First-principles data

Task: estimate the HSE12 result for AgSn2 [No. 140].
Answer: density of states within about 0.2 eV of the Fermi energy 0.380 states/eV per atom

Q: What does HSE12s give for TaAlB4 [No. 191]?
A: The density of states within about 0.2 eV of the Fermi energy is 0.111 states/eV per atom, the Voigt–Reuss–Hill shear modulus is 191.2 GPa, the Young's modulus E in the Hill approximation is 455.0 GPa, the elastic constant C11 is 705.7 GPa, the elastic constant C12 is 115.0 GPa and the elastic constant C13 is 39.96 GPa.